{"compound": "tetragonal PtCu3As2", "space_group": "#115", "method": "LDA", "cell volume V [Å³]": 85.30, "number of atoms in the cell": 6}
{"compound": "rhombohedral AgAl7", "space_group": "#166", "method": "EAM (force field)", "unit cell volume (hexagonal axes, Z = 3) [Å³]": 398.9, "volume per atom [Å³]": 16.62}
{"compound": "monoclinic AgAl5Te2Se6", "space_group": "#3", "method": "r2SCAN+rVV10", "volume of the unit cell (14 atoms) [Å³]": 364.1, "volume per atom [Å³]": 26.01}
{"compound": "cubic perovskite yttrium orthoaluminate", "space_group": "#221", "method": "PBEsol", "cell volume (5 atoms) [Å³]": 49.49, "volume per atom [Å³]": 9.899}
{"compound": "monoclinic W2Nb2S4TeSe3", "space_group": "#6", "method": "rVV10", "unit cell volume [Å³]": 256.0, "number of formula units Z": 1}
{"compound": "orthorhombic MnFe3Co3", "space_group": "#42", "method": "r²SCAN", "unit cell volume [Å³]": 326.4, "number of atoms in the cell": 28}
{"compound": "W2Cr3Ga", "space_group": "P-3m1", "method": "revTPSS", "unit-cell volume (Z = 1) [Å³]": 79.92}
{"compound": "orthorhombic GdRhO3", "space_group": "#62", "method": "BEEF-vdW", "unit cell volume [Å³]": 243.8, "number of atoms in the cell": 20, "volume per atom [Å³]": 12.19}
{"compound": "trigonal CoNi4Al5", "space_group": "#156", "method": "r²SCAN", "remark": "doubtful", "unit cell volume [Å³]": 125.5, "number of atoms in the cell": 10, "volume per atom [Å³]": 12.55}
{"compound": "cubic Au2CuAl", "space_group": "#225", "method": "r²SCAN", "unit cell volume (Z = 4) [Å³]": 241.8, "volume per atom [Å³]": 15.11}
{"compound": "monoclinic Ca2UPuP4", "space_group": "#10", "method": "r²SCAN", "cell volume V (8 atoms) [Å³]": 192.6, "volume per atom [Å³]": 24.08}
{"compound": "LaSiP3", "space_group": "P21/c", "method": "r²SCAN", "unit-cell volume [Å³]": 442.8, "number of atoms in the cell": 20}